CsCu2Cl3 (space group Cmcm); HSEsol; unit-cell volume (24 atoms): 622.1 Å³
RuAl2 (space group No. 139); MACE-MPA-0+D3(BJ) (machine-learned potential); volume of the conventional unit cell (6 atoms): 80.17 Å³